DFT results

Compound & Symmetry & Functional & Result \\
\hline
tetragonal MoPd$_3$Zn$_2$ & P4/mmm & r²SCAN & volume of the conventional unit cell 85.47 Å³; number of formula units Z 1 \\
tetragonal MoN$_2$Ti & P4/mmm & GGA-PBEsol & volume of the conventional unit cell 38.39 Å³; number of formula units Z 1; volume per atom 9.599 Å³ \\
cubic PdPt$_3$Sn$_4$Ti$_4$ & P$\bar{4}$3m & PET-MAD-S 1.6 (machine-learned potential) & volume of the conventional unit cell 236.9 Å³; number of formula units Z 1 \\
trigonal AcCu$_2$Ge$_2$Y & P$\bar{3}$m1 & r²SCAN & volume of the conventional unit cell (6 atoms) 128.3 Å³ \\
Be2GeSiN4 & Pc & r²SCAN & volume of the conventional unit cell 140.0 Å³; number of formula units Z 2 \\
tetragonal AlKSe$_2$ & I$\bar{4}$2d & GGA-PBEsol & volume of the conventional unit cell 449.9 Å³; number of atoms in the cell 16; volume per atom 28.12 Å³ \\
tetragonal Al$_4$CuMnNi$_2$ & P4/mmm & MACE-MPA-0 (machine-learned potential) & volume of the conventional unit cell 100.5 Å³; number of atoms in the cell 8 \\
tetragonal AlGaSb$_2$ & P$\bar{4}$m2 & PBE+D3(BJ) & volume of the conventional unit cell 116.0 Å³; number of formula units Z 1 \\